First-principles data

Within r2SCAN, for its lowest face, tetragonal LaScSi (space group I4/mmm) is found to have a surface energy of 0.62 J/m² and a workfunction ϕ of 2.28 eV.